{"formula": "zinc-blende aluminum arsenide", "sg": "F-43m", "case": "O–O defect pair (O(As)–O(As))", "xc": "hybrid DFT (HSE06)", "remark": "the host may rearrange around O_As–O_As(0)", "transition level above valence band (+2/0) [eV]": 0.60, "transition level below conduction band (+2/0) [eV]": 1.49}
{"formula": "K₂MgF₄", "sg": "I4/mmm", "case": "hole transport", "xc": "r2SCAN + SOC", "remark": "The holes are so heavy that they may hop rather than move in bands, which the calculation assumes", "Seebeck coefficient at 900 K (doping 1e+18 per cm³) [μV/K]": 949, "Seebeck coefficient at 900 K (doping 1e+19 per cm³) [μV/K]": 751, "Seebeck coefficient at 900 K (doping 1e+20 per cm³) [μV/K]": 553, "Seebeck coefficient at 900 K (doping 1e+21 per cm³) [μV/K]": 357}
{"formula": "SrCa₃O₄", "sg": "Pm-3m", "case": "Cl at the O position (Cl(O)), Wyckoff 1b, (x, y, z) = (0.5, 0.5, 0.5)", "xc": "r2SCAN with HSE06 band edges", "transition level above valence band (+1/0) [eV]": 5.00, "transition level below conduction band (+1/0) [eV]": 0.03}
{"formula": "YGa₆Al", "sg": "P4/mmm", "xc": "DFT (r2SCAN)", "absorption of a small sphere in water (400 to 700 nm) [μm²/μm³]": 5.6, "absorption of a small sphere in water (700 to 1350 nm) [μm²/μm³]": 1.7}
{"formula": "Mn₃PdP₂", "sg": "Pmc2₁", "xc": "DFT (r2SCAN)", "log moment slope with log volume": 0.84, "hydrostatic bulk modulus [GPa]": 95.1}
{"formula": "Cu₂BeSnS₄", "sg": "I-42m", "xc": "DFT (r2SCAN)", "electronic permittivity": 8.85}
{"formula": "CaPdF₄", "sg": "I4/mcm", "case": "Bi at the Ca position (Bi(Ca)), sublattice concentration 1/4", "xc": "DFT (PBEsol)", "remark": "doubtful", "substitution energy [eV]": 5.51}
{"formula": "BiRhS", "sg": "P213", "xc": "hybrid DFT (HSE06)", "lattice thermal conductivity along a at 300 K by the Boltzmann equation in HSE06 [W/(m K)]": 30.02, "lattice thermal conductivity along b at 300 K by the Boltzmann equation in HSE06 [W/(m K)]": 30.02, "lattice thermal conductivity along c at 300 K by the Boltzmann equation in HSE06 [W/(m K)]": 30.02, "free path beyond which half of the heat is carried at 300 K by the Boltzmann equation in HSE06 [nm]": 474.5, "mean lattice thermal conductivity with one isotope of each element at 300 K by the Boltzmann equation in HSE06 [W/(m K)]": 30.07, "share of the heat-carrying phonons' scattering that is by four-phonon collisions at 300 K by the Boltzmann equation in HSE06 [%]": 5.6}
{"formula": "Ca₂MoO₅", "sg": "C2", "xc": "DFT (r2SCAN)", "energy above hull [meV/atom]": 71, "cohesive energy [eV/atom]": 5.80, "density [g/cm³]": 3.54}
{"formula": "RhTe₂S₆", "sg": "C2/m", "xc": "r2SCAN+rVV10", "remark": "metallic, and in good metals electrons carry most of the heat", "bulk over shear modulus": 2.28, "longitudinal sound speed [km/s]": 3.44, "transverse sound speed [km/s]": 1.81, "mean sound speed [km/s]": 2.02, "Debye temperature [K]": 213, "minimum lattice thermal conductivity [W/(m K)]": 0.49}
{"formula": "Mn₂TiTe₄", "sg": "C2/m", "xc": "DFT (r2SCAN)", "site moments (Mn) [μB]": 4.29, "site moments (Ti) [μB]": 1.00}
{"formula": "TiFeNiGa", "sg": "F-43m", "xc": "DFT (r2SCAN)", "remark": "metallic, and in good metals electrons carry most of the heat", "bulk over shear modulus": 1.93, "longitudinal sound speed [km/s]": 6.07, "transverse sound speed [km/s]": 3.36, "mean sound speed [km/s]": 3.75, "Debye temperature [K]": 481, "minimum lattice thermal conductivity [W/(m K)]": 1.3}